SnGe2SiO8 (space group P-4) | PBE0 | calculated electronic band gap: 5.97 eV
trigonal GeO2(01-11) on orthorhombic ScAlN2(110) [wurtzite (10-10)], coincidence cell 3 | r²SCAN+rVV10 | shortest film–substrate distance: 1.78 Å
InFeCaO4 (space group No. 63) | r²SCAN+U | energy above hull (E_hull): 128 meV/atom | mass density: 4.65 g cm⁻³
strontium magnesium tetrafluoride (SrMgF4) (space group No. 36), p-type transport | HSE06 + spin-orbit coupling (remark: The holes are so heavy that they may hop rather than move in bands, which the calculation assumes) | maximum power factor per unit relaxation time (PF/τ) at 300 K: 16 ×10¹⁰ W/(m K² s) | maximum power factor per unit relaxation time (PF/τ) at 600 K: 18 ×10¹⁰ W/(m K² s) | maximum power factor per unit relaxation time (PF/τ) at 900 K: 17 ×10¹⁰ W/(m K² s)
Fe4STe3 (space group No. 99) | TPSS | net magnetic moment μ: 1.03 Bohr magnetons per atom
SrIr2P2 (space group P3221), electrons | HSE06 + spin-orbit coupling | maximum power factor per unit relaxation time (PF/τ) at 300 K: 15 ×10¹⁰ W/(m K² s) | maximum power factor per unit relaxation time (PF/τ) at 600 K: 37 ×10¹⁰ W/(m K² s) | maximum power factor per unit relaxation time (PF/τ) at 900 K: 52 ×10¹⁰ W/(m K² s)
zinc-blende AlAs (space group F-43m) | r2SCAN | electron Fröhlich parameter αe: 0.232 | polaronic binding energy of a conduction electron: 11 meV | electron-polaron mass m_pol: 0.33 m_0 | Fröhlich electron-phonon coupling parameter for holes: 0.307 | hole polaron binding energy: 15 meV | polaronic hole mass: 0.59 m_0
monoclinic copper germanium sulphide, fluorine substituting for sulfur, site 4a at 0.38 0.08 0.13, in the growth that favours it most | r²SCAN with HSE06 band edges | ΔEf(q = -1) with the Fermi energy at the VBM: 2.24 eV
SnPd2Ca (space group No. 59) | r2SCAN | unscreened plasma frequency: 4.87 eV | √⟨v_F²⟩: 7.14 ×10⁵ m/s | interconnect figure of merit ρλ: 15.7 ×10⁻¹⁶ Ω m² | minimum unscreened plasma frequency: 3.10 eV | plasma frequency along the direction where it is highest: 6.08 eV | product of resistivity and electron mean free path along the most favourable axis: 11.2 ×10⁻¹⁶ Ω m²
LuTlSSe (space group P-6m2) | HSE06 | calculated electronic band gap: 1.54 eV
A-lanthanum sesquioxide, germanium substituting for lanthanum complexed with nitrogen substituting for oxygen | HSE06 (remark: Ge_La–N_O(+5) may not be converged; N_O(+4) may not be converged) | binding energy of the complex ((Ge_{La}-N_{O})^{5+} from Ge_{La}^{+} + N_{O}^{4+}, energy released on pairing): 0.60 eV
niobium trisulphide-I (10-2), outermost layer S, subsurface half a plane of S and S | r²SCAN+rVV10 | directionally averaged tensile surface stress: 0.5 N/m
CoHgKCl5 (space group No. 15) | r²SCAN+U+rVV10 | number of electrons in occupied 3p states per K atom: 6.0 | occupied K 3p band center relative to the valence band maximum: -11.67 eV | number of electrons in occupied 5d states per Hg atom: 10 | occupied Hg 5d band center relative to the valence band maximum: -5.44 eV | number of electrons in occupied 3d states per Co atom: 7.2 | occupied Co 3d band center relative to the valence band maximum: -2.87 eV
PuK2SbTe4 (space group No. 10) | r²SCAN+rVV10 shifted to the HSE06 gap | calculated blueshift of the absorption onset from the bandgap: 0.29 eV | direct absorption onset at α = 10 μm⁻¹: 2.62 eV | absorption coefficient at 589 nm from direct transitions: 4.4 per μm | ideal solar cell efficiency for a 0.5 μm thick absorber with direct absorption only: 21.4 %
CoFr2F5 (space group No. 47) | r²SCAN+U | mean atomic volume: 22.8 Å3/atom
Co2O3F (space group No. 64) | r²SCAN+U | mean atomic volume: 9.8 Å3/atom
AgSrI3Br3 (space group No. 1) | PBEsol (remark: doubtful: the cell and its end members may not have kept one structure) | ΔE_mix vs. P-1 SrAgBr6 and P-1 SrAgI6: -10.99 meV/atom
h-terbium indate, at 600 K | r2SCAN | a-axis κph within one 100 nm crystallite: 3.8 W m-1 K-1 | intragranular κ_lat along the b axis (grain size 100 nm): 3.8 W m-1 K-1 | κL along c in a single 100 nm grain: 4.0 W m-1 K-1
SrCuO2 (space group Cmcm) | r2SCAN | mean atomic volume: 14.2 Å3/atom
WUN4 (space group No. 123), +1% biaxial strain in the (001) plane | SG4 | mean density of states in a window of roughly ±0.2 eV centred on EF: 0.417 states/eV per atom | elastic strain energy: 4.314 meV/atom | average in-plane normal stress (+ tensile, − compressive): 6.464 GPa
cesium orthoborate (Cs3BO3) (space group No. 55) | r2SCAN | electron density-of-states effective mass: 0.48 m_0 | effective conduction band density of states (300 K): 8.3e+18 per cm³ | energy difference between the first and second conduction bands: 0.38 eV | effective hole mass: 16 m_0 | valence band DOS mass: 13 m_0 | effective DOS Nv (T = 300 K): 1.2e+21 per cm³
Al8SbAs7 (space group No. 216), carbon substituting for antimony, in the growth that favours it most | r²SCAN with HSE06 band edges | formation energy with the Fermi level at midgap: 0.53 eV
Cu2PtPdSc4 (space group No. 166) | r2SCAN | number of electrons in occupied 3d states per Cu atom: 9.7 | centroid of the occupied Cu 3d PDOS (EF = 0): -3.27 eV
NiCo3Ru (space group No. 160) | PET-OMat-S (machine-learned potential) (remark: without LO-TO splitting) | ω_max(Γ): 263 1/cm
GdCuOTe (space group P4/nmm) | r2SCAN | absolute value of eQV_zz/h at the copper nucleus: 3.43 MHz | frequency of the uppermost Cu NQR line: 1.71 MHz | oxygen electric field gradient (Vzz): 0.34 ×10²¹ V/m² | (Vxx − Vyy)/Vzz at the O site: 0.00 | absolute value of eQV_zz/h at the oxygen nucleus: 0.208 MHz | frequency of the uppermost O NQR line: 0.062 MHz
BiSb3Te6 (space group No. 166) | r²SCAN+rVV10 | number of electrons in occupied 5s states per Te atom: 1.9 | occupied Te 5s band center relative to the valence band maximum: -11.25 eV | number of electrons in occupied 5p states per Te atom: 4.3 | occupied Te 5p band center relative to the valence band maximum: -2.75 eV
Fe6MgGe4 (space group No. 166) | r2SCAN | calculated electronic band gap: 0.00 eV
Al4BaS7 (space group No. 31), at 600 K | r2SCAN | percentage ratio of third-order to harmonic forces under classical thermal sampling: 24 | percentage share of four-phonon interactions in the scattering of heat-conducting phonons: 23 | tunnelling contribution as a percentage of thermal conductivity: 45
Pr2Te4O11 (space group No. 15) | r²SCAN+rVV10, corrected for spin-orbit coupling | ΔEf: -1.99 eV/atom
Ir2Sc2B (space group No. 139) | r2SCAN | net magnetic moment μ: 0.00 Bohr magnetons per atom
Sn2PtLa8 (space group No. 12) | r2SCAN (remark: metallic, and in good metals electrons carry most of the heat) | Pugh ratio (K/G): 3.04 | longitudinal wave velocity: 2.84 km/s | transverse sound velocity: 1.36 km/s | vm: 1.53 km/s | Debye temperature: 142 K | minimum lattice thermal conductivity κ_min: 0.30 W m-1 K-1
LiAlP2S6 (space group C2/c), holes | r²SCAN + spin-orbit coupling | maximum power factor per unit relaxation time (PF/τ) at 300 K: 9.9 ×10¹⁰ W/(m K² s) | maximum power factor per unit relaxation time (PF/τ) at 600 K: 18 ×10¹⁰ W/(m K² s) | maximum power factor per unit relaxation time (PF/τ) at 900 K: 23 ×10¹⁰ W/(m K² s)